formula	symmetry	method	result
AlInPAs	No. 25	PET-MAD-S 1.6 (machine-learned potential)	conventional cell volume 96.87 Å³; number of formula units Z 1
Rh₂LaSb	No. 62	r2SCAN	conventional cell volume (16 atoms) 337.6 Å³